Computed values

Crystal  Symmetry  Case  lab value  Method  Result
Hf3In  I4/mmm, No. 139  -  -  r²SCAN  ΔE_hull 0.0 meV per atom; atomisation energy per atom 5.56 eV atom⁻¹; D(EF) 0.74 per eV per atom; Sommerfeld constant without mass enhancement 7.00 mJ/(mol K²); density 12.4 g cm⁻³; ΔEf with SOC -0.186 eV atom⁻¹
Ti6P2O  C2/m  -  -  PBEsol+DMFT  Sommerfeld coefficient 18.846 mJ/(mol K²)
ZrTiCu  Imma, No. 74  -  -  PBEsol+DMFT  Sommerfeld coefficient 13.218 mJ/(mol K²)
Zr4GeC2  Cmcm, No. 63  -  -  r²SCAN  ΔE_hull 40 meV per atom; atomisation energy per atom 6.89 eV atom⁻¹; D(EF) 0.43 per eV per atom; Sommerfeld constant without mass enhancement 7.14 mJ/(mol K²); density 6.69 g cm⁻³
ordered CuIn0.5Al1.5  P-4m2, No. 115  -  -  r²SCAN  ΔE_hull 53 meV per atom; atomisation energy per atom 3.63 eV atom⁻¹; D(EF) 0.26 per eV per atom; Sommerfeld constant without mass enhancement 1.83 mJ/(mol K²); density 5.28 g cm⁻³
Sn5PTe4  Imm2, No. 44  -  -  r2SCAN+rVV10  ΔE_hull 59 meV per atom; atomisation energy per atom 3.27 eV atom⁻¹; D(EF) 0.37 per eV per atom; Sommerfeld constant without mass enhancement 8.6 mJ/(mol K²); density 6.30 g cm⁻³; ΔEf with SOC -0.171 eV atom⁻¹
LaRu2Al5  Immm, No. 71  -  -  r²SCAN  ΔE_hull 111 meV per atom; atomisation energy per atom 4.89 eV atom⁻¹; D(EF) 0.49 per eV per atom; Sommerfeld constant without mass enhancement 9.20 mJ/(mol K²); density 5.42 g cm⁻³
TiPd14Ag  P4/mmm, No. 123  -  -  r²SCAN  ΔE_hull 21 meV per atom; atomisation energy per atom 4.25 eV atom⁻¹; D(EF) 1.04 per eV per atom; Sommerfeld constant without mass enhancement 39.4 mJ/(mol K²); density 11.37 g cm⁻³
Gd2W3O12  C2/c  -  standard entropy 385 J/(mol K) (298 K)  r²SCAN  entropy of lattice vibrations at 50 K 37 J/(mol K); entropy of lattice vibrations at 100 K 112 J/(mol K); entropy of lattice vibrations at 200 K 253 J/(mol K); entropy of lattice vibrations at 298 K 369 J/(mol K); entropy of lattice vibrations at 600 K 617 J/(mol K); entropy of lattice vibrations at 1000 K 819 J/(mol K)
SrPdAlSi2  I-4m2, No. 119  -  -  r²SCAN  ΔE_hull 9 meV per atom; atomisation energy per atom 4.39 eV atom⁻¹; D(EF) 0.24 per eV per atom; Sommerfeld constant without mass enhancement 2.80 mJ/(mol K²); density 4.94 g cm⁻³
Ir3Si4  Pnma, No. 62  -  -  r²SCAN  entropy of lattice vibrations at 50 K 14.0 J/(mol K); entropy of lattice vibrations at 100 K 49.0 J/(mol K); entropy of lattice vibrations at 200 K 121.1 J/(mol K); entropy of lattice vibrations at 298 K 177.1 J/(mol K); entropy of lattice vibrations at 600 K 289.8 J/(mol K); entropy of lattice vibrations at 1000 K 376.6 J/(mol K)
Nb3Ga2C  P4132, No. 213  (001) slab, 3.5-Å-thick slab  -  PBEsol+DMFT  Sommerfeld coefficient 15.780 mJ/(mol K²)